We ran DFT (r2SCAN) on Pd2Bi (Cmcm) and found that its number of 4d electrons per palladium atom in filled states is 9.4, its palladium 4d band centre (filled states only, Fermi level at zero) is -2.82 eV, its number of 6s electrons per bismuth atom in filled states is 1.8, its bismuth 6s band centre (filled states only, Fermi level at zero) is -11.15 eV, its number of 6p electrons per bismuth atom in filled states is 3.0 and its bismuth 6p band centre (filled states only, Fermi level at zero) is -4.03 eV.
When P63/mmc AuSn(0001) on P-3m1 Sb2Te(0001) is calculated with r²SCAN+rVV10, the separation work is 1.32 J/m², the shortest film–substrate distance is 2.87 Å and the contact potential difference Φ(AuSn) − Φ(Sb2Te) is 0.33 eV.
We ran DFT (r2SCAN) on Zr2MnFe (P4/mmm) and found that its ρλ figure of merit along the worst transport axis is 9.90 ×10⁻¹⁶ Ω m² and its transport spin polarization is 25 %.
We ran hybrid DFT (HSE06) on ordered GeSe0.5Te0.5 (R3m) (biaxial ε∥ = +1%, (0001) plane) and found that its calculated minimum vertical band gap is 1.420 eV.
We ran DFT (r2SCAN) on K3CdH5 (I4/mcm) and found that its average volume per atom is 19 Å3/atom.
When HgReO4 (P21/c) is calculated with r²SCAN+rVV10 and r²SCAN, the frequency of the strongest IR mode is 872 1/cm, the IIR of the strongest band is 919 km/mol, the total integrated IR intensity is 3079 km/mol and the highest polar LO phonon frequency is 1001 1/cm.
We ran vdW-DF-cx on Ti3Ru2Ga (P4/mmm) (using the Ti3Fe2Ga cell parameters) and found that its average DOS within approximately ±0.2 eV of the Fermi level is 0.427 states/eV per atom.
When stillwellite-type CaBPO5 is calculated with DFT (r2SCAN), the bulk modulus B0 is 107 GPa.
When La4RhZn3 (P4/mmm) is calculated with DFT (r2SCAN), the reflectance trough wavelength is 610 nm and the reflectivity at the bottom of the spectral dip is 54 %.
We ran hybrid DFT (HSE06) on Cu2HgSiS2TeSe (P1) and found that its calculated band gap is 1.2 eV.
We ran DFT (r2SCAN) on Ca2CuAu3Al4 (P-4m2) and found that its Young's modulus E is 65.0 GPa, its Poisson ratio (ν) is 0.38, its ρ_calc is 7.16 g/cm3 and its bulk modulus of elasticity is 87.1 GPa.
When O at the Te position in Sb2Te3 (C2/m) (4i, frac. coords. 0.36 0 0.5, growth conditions minimizing the defect's E_form) is calculated with r²SCAN+rVV10 with HSE06 band edges (remark: further charges may be stable), the formation energy for EF in the middle of the band gap is 0.71 eV.
We ran r²SCAN+U on CsMnPO3F3 (P21) and found that its bulk modulus B0 is 34 GPa.
We ran DFT (r2SCAN) on Y2Ir3Ga (P63/mmc) and found that its calculated band gap is 0.0 eV.
We ran DFT (r2SCAN) on GdNbO4 (P2/c) (temp. 300 K) and found that its κL,a is 6.7 W/m·K, its κ_lat (b axis) is 5.6 W/m·K and its lattice thermal conductivity κl in the c direction is 7.0 W/m·K.
When NbV2Al (Fm-3m) is calculated with DFT (r2SCAN), the phonon cutoff frequency is 353 1/cm, the frequency of the highest longitudinal optical (LO) mode at the Γ point is 353 1/cm, the centroid of the phonon DOS is 232 1/cm, the Debye temperature from the mean phonon frequency is 446 K, the maximum phonon gap is 19 1/cm and the zero-point energy correction is 43.2 meV atom⁻¹.
We ran r²SCAN+U on Ca2TaMoO6 (P21/c) and found that its E_above_hull is 0.0 meV atom⁻¹, its ρ_calc is 6.14 g/cm3 and its formation energy per atom including spin-orbit coupling is -3.096 eV atom⁻¹.
We ran r²SCAN with spin–orbit coupling on Ge3TeSe2 (P21/m) (remark: The undoped crystal's own electrons and holes change the coefficient by 10 μV/K or more up to 10¹⁸ per cm³ at 300 K, up to 10¹⁹ at 600 K and up to 10²⁰ at 900 K, and the second set's often at heavier doping and lower temperature too. Those values, of which some even have their sign reversed, hang on the gap, and on giving electrons and holes the same relaxation time. r2SCAN usually makes a gap too narrow. HSE06 gives these bands a gap of 0.42 eV) and found that its electrical conductivity divided by relaxation time (undoped, third-best conducting axis, 300 K) is 0.011 ×10¹⁸ per Ω m s, its electrical conductivity divided by relaxation time (undoped, third-best conducting axis, 600 K) is 0.22 ×10¹⁸ per Ω m s and its electrical conductivity divided by relaxation time (undoped, third-best conducting axis, 900 K) is 0.70 ×10¹⁸ per Ω m s.
We ran r²SCAN with spin–orbit coupling on HfTiS4 (C2/m) (remark: The undoped crystal's own electrons and holes change the coefficient by 10 μV/K or more up to 10¹⁸ per cm³ at 600 K and up to 10¹⁹ at 900 K, and the second set's often at heavier doping and lower temperature too. Those values hang on the gap, and on giving electrons and holes the same relaxation time. r2SCAN usually makes a gap too narrow. HSE06 gives these bands a gap of 1.09 eV) and found that its conductivity-to-relaxation-time ratio (undoped, most conductive direction, 300 K) is 0.00013 ×10¹⁸ per Ω m s, its conductivity-to-relaxation-time ratio (undoped, most conductive direction, 600 K) is 0.079 ×10¹⁸ per Ω m s, its conductivity-to-relaxation-time ratio (undoped, most conductive direction, 900 K) is 0.90 ×10¹⁸ per Ω m s, its σ2/τ (undoped, 300 K) is 0.00012 ×10¹⁸ per Ω m s, its σ2/τ (undoped, 600 K) is 0.072 ×10¹⁸ per Ω m s and its σ2/τ (undoped, 900 K) is 0.71 ×10¹⁸ per Ω m s.
We ran DFT (r2SCAN) on LaY2Ag6 (P6/mmm) and found that its principal component of the electric field gradient at the silver site is 11.0 ×10²¹ V/m² and its electric field gradient asymmetry η at the silver nucleus is 0.41.
When ordered Hg0.5Cd0.5Te (Pbcn) is calculated with r²SCAN+rVV10, the electron m* (∥ c) is 0.19 m_e, the a-axis electron effective mass is 0.20 m_e and the effective electron mass in the b direction is 3.4 m_e.
We ran DFT (PBEsol) on ordered NbVGe0.5Si0.5 (P4mm) and found that its lowest zone-center optical phonon frequency (negative if imaginary) is 127.9 1/cm.
When Fe4Al3 (I4/mmm) is calculated with DFT (r2SCAN), the electronic density of states at the Fermi level N(EF) is 0.33 per eV per atom.
When ZnSiP (C2/m) (temp. 300 K) is calculated with DFT (r2SCAN), the wavenumber below which vibrational modes carry 50% of the heat current is 111 1/cm and the wavenumber below which vibrational modes carry 90% of the heat current is 213 1/cm.
We ran r²SCAN+rVV10 shifted to the HSE06 gap on TcO3Cl (P21/c) and found that its long-wavelength limit of the optical refractive index n∞ is 2.09, its high-frequency relative permittivity is 4.37, its refractive index at 589 nm is 2.18, its Δn(λ → ∞) is 0.039, its optical birefringence at 589 nm is 0.042 and its V-number is 17.
When conduction-band electrons in KNaS2O7 (P-1) is calculated with HSE06 with spin–orbit coupling, the S (600 K, doping 1e+18 cm⁻³) is -509 μV/K, the S (600 K, doping 1e+19 cm⁻³) is -313 μV/K and the S (600 K, doping 1e+20 cm⁻³) is -136 μV/K.
When BeSiP2 (I-42d) is calculated with hybrid DFT (HSE06), the calculated band gap is 1.9 eV.
When SrAu4Zn (P-6m2) is calculated with DFT (r2SCAN), the root mean square Fermi velocity is 9.04 10⁵ m/s, the a-axis plasma frequency is 5.00 eV, the ωp (E ∥ b) is 5.00 eV and the plasma frequency along the c axis is 7.60 eV.
When the (131) surface of Gd3GaO6 (Cmc21) is calculated with DFT (r2SCAN), the surface energy σ is 1.3 J/m².
When holes in the valence band of Nb2S9 (P-1) is calculated with r²SCAN with spin–orbit coupling (remark: The undoped crystal's own electrons and holes change the coefficient by 10 μV/K or more up to 10¹⁸ per cm³ at 900 K, and the second set's often at heavier doping and lower temperature too. Those values hang on the gap, and on giving electrons and holes the same relaxation time. r2SCAN usually makes a gap too narrow. HSE06 gives these bands a gap of 2.04 eV), the peak τ-scaled power factor σS²/τ at 300 K is 4.5 ×10¹⁰ W/(m K² s), the peak τ-scaled power factor σS²/τ at 600 K is 4.3 ×10¹⁰ W/(m K² s) and the peak τ-scaled power factor σS²/τ at 900 K is 4.3 ×10¹⁰ W/(m K² s).
We ran DFT (r2SCAN) on an excess electron self-trapped as a small polaron in RbHfF5 (Cmce) and found that its self-trapping energy is 1.10 eV, its energy level below the conduction band minimum is 2.64 eV, its distortion energy E_dist is 1.54 eV and its activation energy for hopping is 0.36 eV.
We ran hybrid DFT (HSE06) on the As 3d5/2 XPS peak of AsTe (Fm-3m) and found that its BE relative to EF is 40.60 eV.